ordered K₀.₅Na₀.₅Bi in P4/mmm, #123; r2SCAN+rVV10; unit cell volume (4 atoms) 121.2 Å³; volume per atom 30.31 Å³
Hg₄S₃Te in Pm, #6; PET-OMat-S (machine-learned potential); unit cell volume 234.8 Å³; number of formula units Z 1